First-principles data

When orthorhombic Ta4NbMo (space group Amm2, #38) is calculated with MACE-MPA-0 (machine-learned potential), the bulk modulus B0 is 209 GPa.
We ran r2SCAN+U on monoclinic Mn4(PO4)3 (space group Cc, #9) and found that its bulk modulus B0 is 105 GPa.
When Mg3NF3 (space group Pm-3m) is calculated with r2SCAN, the bulk modulus B0 is 120 GPa.
We ran r2SCAN on SrCa4Zn (space group P4/mmm) and found that its bulk modulus B0 is 20 GPa.
We ran r2SCAN on Cu3TiO6 (space group C2/m) and found that its bulk modulus B0 is 169 GPa.
When trigonal Sr2ZnMnO2S2 (space group P3m1, #156) is calculated with r2SCAN, the bulk modulus B0 is 68 GPa.
When Ni4AgAl5 (space group P4/mmm) is calculated with PET-OMat-S (machine-learned potential), the bulk modulus B0 is 140 GPa.
When tetragonal K2Na(NH2)3 (space group P42/m, #84) is calculated with r2SCAN, the bulk modulus B0 is 18 GPa.
We ran r2SCAN+rVV10 on Tl2PtI6 (space group P21/c) and found that its bulk modulus B0 is 19 GPa.
When orthorhombic Sr3Pt4As4 (space group Pmmm, #47) is calculated with r2SCAN, the bulk modulus B0 is 90 GPa.
When monoclinic La3Al2I2 (space group C2/m, #12) is calculated with r2SCAN+rVV10, the bulk modulus B0 is 41 GPa.
When monoclinic Ni3ZnB2 (space group C2/m, #12) is calculated with r2SCAN, the bulk modulus B0 is 216 GPa.
When hexagonal Y8CoIn3 (space group P63mc, #186) is calculated with r2SCAN, the bulk modulus B0 is 55 GPa.
When Y2CuZn (space group P4/mmm) is calculated with MACE-MPA-0 (machine-learned potential), the bulk modulus B0 is 64 GPa.
When LaNiIrSn2 (space group P4/nmm) is calculated with r2SCAN, the bulk modulus B0 is 118 GPa.
We ran r2SCAN on cubic HfCu4Au (space group F-43m, #216) and found that its bulk modulus B0 is 174 GPa.
When cubic Ni3AuC (space group Pm-3m, #221) (on the lattice of Ni3AuO) is calculated with PBEsol, the bulk modulus B0 is 214 GPa.
We ran r2SCAN+U on hexagonal ordered Ba0.25Sr0.75MnO3 (space group P-6m2, #187) and found that its bulk modulus B0 is 136 GPa.
When cubic Lu3Sc5Ni8 (space group Pm-3m, #221) is calculated with r2SCAN, the bulk modulus B0 is 111 GPa.
When rhombohedral Y2UFe6Ru3B6 (space group R-3m, #166) is calculated with r2SCAN, the bulk modulus B0 is 151 GPa.
We ran r2SCAN on tetragonal ordered Hf0.5Zr1.5Zn (space group P4/mmm, #123) and found that its bulk modulus B0 is 106 GPa.
We ran PBEsol on Ta2Pb (space group I4/mmm) and found that its bulk modulus B0 is 159 GPa.
When Y3PtGa3Si2 (space group P-62m) is calculated with r2SCAN, the bulk modulus B0 is 95 GPa.
When rhombohedral Sc8CO3S3 (space group R-3m, #166) is calculated with r2SCAN, the bulk modulus B0 is 125 GPa.